DFT-r2SCAN run on Sc2Ni15Ir2 in R-3m finished: average Bader volume per Sc atom = 10.7 Å³, average Bader volume per Ni atom = 11.8 Å³, average Bader volume per Ir atom = 16.9 Å³
DFT-r2SCAN run on TaTi2C2 in C2/c finished: average Bader volume per Ti atom = 10.2 Å³, average Bader volume per Ta atom = 16.3 Å³, average Bader volume per C atom = 12.8 Å³
r2SCAN+U run on CrLi3F6 in Pna21 finished: average Bader volume per Li atom = 2.9 Å³, average Bader volume per Cr atom = 7.4 Å³, average Bader volume per F atom = 13.8 Å³
DFT-r2SCAN run on PdPt2Si in Cmcm finished: average Bader volume per Pt atom = 17.7 Å³, average Bader volume per Pd atom = 15.6 Å³, average Bader volume per Si atom = 8.1 Å³